First-principles data

We ran r²SCAN+rVV10 with HSE06 band edges on a Hg self-interstitial (Hg$_{i}$) in mercury zinc telluride (Hg$_{2}$ZnTe$_{3}$) (No. 9) (remark: further charges may be stable) and found that its (2+/1+) level relative to the valence band maximum is 0.65 eV, its (2+/1+) level's depth below the conduction band minimum is 0.01 eV, its (1+/0) level relative to the valence band maximum is 0.66 eV and its (1+/0) level's depth below the conduction band minimum is 0.00 eV. When a missing Ca atom (v$_{Ca}$) in C3A (No. 139) (Wyckoff 4e, x = 0, y = 0, z = 0.18) is calculated with r²SCAN with HSE06 band edges (remark: further charges may be stable), the (1-/2-) level relative to the valence band maximum is 0.84 eV and the (1-/2-) level's depth below the conduction band minimum is 3.37 eV. When a Fe-on-Sc substitution (Fe$_{Sc}$) in barium scandium oxide (Ba$_{3}$Sc$_{4}$O$_{9}$) (No. 166) (Wyckoff 6c, x = 0, y = 0, z = 0.28) is calculated with r²SCAN with HSE06 band edges (remark: further charges may be stable), the (2+/1+) level relative to the valence band maximum is 1.15 eV, the (2+/1+) level's depth below the conduction band minimum is 3.80 eV, the (1+/0) level relative to the valence band maximum is 1.23 eV, the (1+/0) level's depth below the conduction band minimum is 3.72 eV, the (0/1-) level relative to the valence band maximum is 3.42 eV and the (0/1-) level's depth below the conduction band minimum is 1.54 eV. We ran DD-RSH-CAM on Cl vacancy in Rb2PtCl6 (Fm-3m) and found that its (1+/0) level relative to the valence band maximum is 1.91 eV, its (1+/0) level's depth below the conduction band minimum is 2.97 eV, its (0/1-) level relative to the valence band maximum is 4.09 eV and its (0/1-) level's depth below the conduction band minimum is 0.79 eV. We ran HSE06 on interstitial Cd in NaCdAs (Pnma) (remark: further charges may be stable) and found that its (2+/1+) level relative to the valence band maximum is 0.23 eV, its (2+/1+) level's depth below the conduction band minimum is 0.00 eV, its (1+/0) level relative to the valence band maximum is 0.23 eV and its (1+/0) level's depth below the conduction band minimum is 0.00 eV. When a F-on-O substitution (F$_{O}$) in Mg$_{4}$Sb$_{2}$O$_{9}$ (No. 165) (at (x, y, z) = (0.03, 0.35, 0.91), Wyckoff 12g) is calculated with r²SCAN with HSE06 band edges, the (1+/0) level relative to the valence band maximum is 3.84 eV, the (1+/0) level's depth below the conduction band minimum is 0.99 eV, the (0/1-) level relative to the valence band maximum is 3.86 eV and the (0/1-) level's depth below the conduction band minimum is 0.97 eV. We ran HSE06 on a Li-on-Cd substitution (Li$_{Cd}$) in Cu$_{2}$CdGeSe$_{3}$S (No. 8) and found that its (0/1-) level relative to the valence band maximum is 0.04 eV and its (0/1-) level's depth below the conduction band minimum is 0.98 eV. When K vacancy in antifluorite K2PtCl6 (Fm-3m) is calculated with r²SCAN+rVV10 with HSE06 band edges (remark: further charges may be stable), the (0/1-) level relative to the valence band maximum is 0.89 eV and the (0/1-) level's depth below the conduction band minimum is 2.18 eV. When N on O's site in Ba2SrO3 (Immm) (site 2d at 0.5 0 0.5) is calculated with HSE06, the (0/1-) level relative to the valence band maximum is 2.18 eV and the (0/1-) level's depth below the conduction band minimum is 1.36 eV. When a vacancy–B defect pair (v$_{Be}$–B$_{Be}$) in bromellite (beryllium monoxide) is calculated with HSE06, the (1-/3-) level relative to the valence band maximum is 8.34 eV and the (1-/3-) level's depth below the conduction band minimum is 1.24 eV. When antisite La on the Zn sublattice (La$_{Zn}$) in barium lanthanum zinc sulfide (BaLa$_{2}$ZnS$_{5}$) (No. 140) is calculated with r²SCAN with HSE06 band edges, the (1+/0) level relative to the valence band maximum is 2.32 eV and the (1+/0) level's depth below the conduction band minimum is 0.02 eV. When an O-on-N substitution (O$_{N}$) in Al$_{5}$C$_{3}$N (No. 194) is calculated with DD-RSH-CAM, the (1+/0) level relative to the valence band maximum is 2.55 eV and the (1+/0) level's depth below the conduction band minimum is 0.02 eV.